{"formula": "Gd3GaO6", "sg": "Cmc21", "case": "(110) surface", "xc": "HSE06, as a correction to r2SCAN", "E_vac − E_C (HSE06) [eV]": 0.83, "surface IP_HSE06 [eV]": 6.11}